orthorhombic MgH(BH4) (P212121) was studied in a learned potential, harmonic, at constant volume, on a structure that the potential relaxed and DFT didn't, where its harmonic heat capacity at 298 K by a learned potential equals 72.1 J/(mol K).
Within r2SCAN+rVV10, harmonic, Pd3W4S14 (P312) is found to have a ratio of the lowest phonon gap's upper edge to its lower (1 if there is no gap) by r2SCAN of 1.11, a zero-point energy by r2SCAN of 49.4 meV per atom and a vibrational entropy at 298 K by r2SCAN of 500 J/(mol K).
chalcopyrite ZnSiP2 (I-42d) (temperature: 300) was studied in self-consistent phonons (a learned potential corrected by r2SCAN, on DFT's structure as the potential relaxed it when warm), where its vibrational free energy at 300 K by SCPH in a potential corrected to r2SCAN equals 20.4 meV per atom, its vibrational entropy at 300 K by SCPH in a potential corrected to r2SCAN equals 91.2 J/(mol K) and its temperature from which it is stable by SCPH in a potential corrected to r2SCAN equals 0.0 K. As measured, it has a standard entropy of 83.6 J/(mol K) (298 K, integrated from measured Cp, low-temperature calorimetry).
BaEu2SiO5 (I4/mcm) was studied in r2SCAN, quasi-harmonic to first order, at constant pressure, with the electrons' part, if any, where its heat capacity at constant pressure at 300 K by r2SCAN equals 184.5 J/(mol K).